Simulation summary

At the r2SCAN with HSE06 band edges level, the Y<sub>3</sub>Zn/a-ZrO<sub>2</sub> interface (remark: a learned potential made the glass; doubtful) shows a hole barrier of 4.286 eV.

At the DFT (r2SCAN) level, NiCu2 in P-3m1 shows a resistivity from phonons at 300 K (in the basal plane) of 3.104 μΩ cm, a resistivity from phonons at 300 K (along c) of 3.038 μΩ cm, an electron-phonon coupling constant λ of 0.115 and an electrons' mean free path at 300 K of 28.04 nm.

At the DFT (r2SCAN) level, Sc<sub>2</sub>Zn<sub>3</sub>Sn<sub>3</sub> in Pmmm, no. 47 shows a plasma frequency of 5.33 eV, a rms Fermi velocity of 7.40 ×10⁵ m/s, a resistivity times mean free path of 13.8 ×10⁻¹⁶ Ω m², a lowest plasma frequency of 5.21 eV, a highest plasma frequency of 5.55 eV and a resistivity times mean free path along best axis of 12.5 ×10⁻¹⁶ Ω m².

At the r2SCAN+rVV10 level, the (10-2) surface of Cs2SrCdI6 in P21/c (remark: perhaps lowered by a distortion) shows a surface energy of 0.30 J/m².

According to r2SCAN+rVV10, the vanadium (110)/divanadium carbide (111) interface has a work of separation of 5.02 J/m², a work of adhesion (at most twice the metal's surface energy) of 5.02 J/m², a contact angle of 44.1 degrees and a spacing of 1.27 Å.

According to DFT (r2SCAN), ZnAl<sub>4</sub>O<sub>7</sub> in C2/c, no. 15 has a rms displacement at 298 K (Zn, a) of 0.079 Å, a rms displacement at 298 K (Zn, b) of 0.097 Å, a rms displacement at 298 K (Zn, c) of 0.073 Å, a rms displacement at 298 K (Al, a) of 0.069 Å, a rms displacement at 298 K (Al, b) of 0.070 Å and a rms displacement at 298 K (Al, c) of 0.071 Å.

At the PET-MAD-S 1.6 (machine-learned potential) level, AuHg<sub>2</sub>GaS<sub>4</sub> in I-42m, no. 121 shows a volume of 23.6 Å³ per atom.

According to DFT (r2SCAN), dicobalt carbide in Pnnm, no. 58 has a bulk modulus of 246 GPa.

According to hybrid DFT (HSE06), NaAgGeF6 in P-31c has a calculated least direct gap of 4.59 eV and a calculated band gap with spin-orbit coupling of 4.50 eV.

According to r2SCAN+U, PtTi3O8 in P-421m has a bulk modulus of 160 GPa.

At the DFT (r2SCAN) level, Zr2CoBi in P21/m shows a largest spin moment within a sphere of 1.19 μB.

At the r2SCAN+rVV10 level, C<sub>12</sub>H<sub>13</sub>N<sub>2</sub>O<sub>8</sub>V in P-1, no. 2 shows a mean Bader basin volume (N) of 12.7 Å³, a mean Bader basin volume (H) of 4.1 Å³, a mean Bader basin volume (V) of 7.5 Å³, a mean Bader basin volume (C) of 9.4 Å³ and a mean Bader basin volume (O) of 17.6 Å³.

According to r2SCAN+rVV10, NbP<sub>2</sub>Se<sub>7</sub> in Cmce, no. 64 has an energy of formation of -0.34 eV per atom.

At the r2SCAN+rVV10 level, La<sub>2</sub>NiRhBi<sub>4</sub> in P-4m2, no. 115 shows a volume of 26.3 Å³ per atom.

According to DFT (r2SCAN), ZrRu<sub>3</sub>B in Pm-3m, no. 221 has a reflectance (450 nm) of 57 %, a reflectance (550 nm) of 45 %, a reflectance (633 nm) of 44 % and a reflectance (650 nm) of 43 %.

According to DFT (r2SCAN), NaGaSi<sub>3</sub>As<sub>2</sub> in R3m, no. 160 has an energy of formation of -0.26 eV per atom.

According to DFT (r2SCAN), Au6ZnGe2 in C2/m (remark: metallic, and in good metals electrons carry most of the heat) has a bulk over shear modulus of 7.39, a longitudinal sound speed of 2.75 km/s, a transverse sound speed of 0.93 km/s, a mean sound speed of 1.06 km/s, a Debye temperature of 120 K and a minimum lattice thermal conductivity of 0.37 W/(m K).

At the band alignment in G0W0 (on r2SCAN's bands) level, the Ba<sub>3</sub>In<sub>2</sub>O<sub>6</sub>(110) surface in I4/mmm, no. 139 (against: water) shows a margin for making hydrogen at pH 7 by G0W0 of -0.42 eV, a margin for making oxygen at pH 7 by G0W0 of 1.68 eV and a limiting margin for splitting neutral water by G0W0 of -0.42 eV.

At the hybrid DFT (HSE06) level, B on Si's site next to Zr on Si's site in alpha-quartz SiO2 in P3221 (remark: the host may rearrange around B_Si–Zr_Si(+1)) shows a binding energy (positive if they attract) (B_Si(+1) + Zr_Si(0) → B_Si–Zr_Si(+1)) of 0.58 eV.

At the vdW-DF2 level, the neutral bismuth vacancy (V<sub>Bi</sub>) in YAuBi<sub>2</sub> in P4/mmm, no. 123 (calculated in a cell of 32 atoms) shows a density of states within about 0.4 eV of the Fermi level of 0.470 states/eV per atom.

According to DFT (r2SCAN), the Ba<sub>3</sub>Cd/a-ZrO<sub>2</sub> interface (remark: a learned potential made the glass) has a work function of the parted electrode of 2.360 eV.

In experiments on LaN (Fm-3m), the formation enthalpy is -299.4 kJ/mol, or -1.552 eV/atom (298 K). According to revTPSS, rock-salt lanthanum nitride has an energy of formation of -1.35 eV per atom.

At the DFT (r2SCAN) level, Au4In3Sb in Pmm2 shows a density of 12.1 g/cm³.

According to r2SCAN+rVV10, amorphous S-Ge-In-Se (22 at.% Ge, 14 at.% In and 6 at.% Se, balance S) (remark: a learned potential made the glass) has a density of 3.519 g/cm³, a Young's modulus of 26.994 GPa, a mean coordination of 2.937, a mean bond length of 2.376 Å and a formation energy of -0.384 eV/atom.

At the HISS level, Sb substituting for Ge in Au3Cu2Ge in P4/mmm (1 in 4) (remark: doubtful) shows a density of states within about 0.4 eV of the Fermi level of 0.282 states/eV per atom.

At the r2SCAN with HSE06 band edges level, substitutional vanadium on the cadmium site in Cd<sub>2</sub>BeO<sub>3</sub> in Cmc2<sub>1</sub>, no. 36 (remark: further charges may be stable) shows a transition level above valence band (+3/+2) of 1.20 eV.

According to DFT (r2SCAN), Y<sub>3</sub>Pd<sub>2</sub>Au in Cmmm, no. 65 has a calculated band gap with spin-orbit coupling of 0.00 eV.

At the r2SCAN+rVV10 level, C<sub>3</sub>H<sub>10</sub>Cl<sub>2</sub>N<sub>2</sub>O<sub>4</sub> in P-1, no. 2 shows a mean electron mass of 2.80 electron masses.

At the r2SCAN+U level, Sr<sub>2</sub>NiO<sub>3</sub>Cl in P4/nmm, no. 129 (remark: metallic, and in good metals electrons carry most of the heat) shows a bulk over shear modulus of 1.50, a longitudinal sound speed of 5.03 km/s, a transverse sound speed of 2.99 km/s, a mean sound speed of 3.31 km/s, a Debye temperature of 396 K and a minimum lattice thermal conductivity of 0.99 W/(m K).

According to HSE06 + SOC, holes in the valence band of potassium tetrachloroaurate in P2<sub>1</sub>/c, no. 14 has a highest power factor over relaxation time (300 K) of 5.0 ×10¹⁰ W/(m K² s), a highest power factor over relaxation time (600 K) of 5.9 ×10¹⁰ W/(m K² s) and a highest power factor over relaxation time (900 K) of 6.5 ×10¹⁰ W/(m K² s).

According to optB88-vdW, a neutral Ti vacancy in TiNb2As in P1 (32-atom cell, from the pure elements) (remark: doubtful: it includes the strain energy of another functional's geometry) has a defect formation energy of 2.35 eV.

At the hybrid DFT (HSE06) level, YBi<sub>2</sub>MnO<sub>6</sub> in P1, no. 1 shows an electronic permittivity of 5.04, a refractive index of 2.24, a birefringence of 0.209, a reflectance below the gap of 0.147 and an electronic polarisability of 19.9 Å³ per formula unit.